r²SCAN run on LaScPd5PtSi in Cm, monoclinic (remark: doubtful: the cell and its end members may not have kept one structure) finished: energy of mixing from La2Pd5PtSi and Sc2Pd5PtSi in the Cm structure = 21.34 meV/atom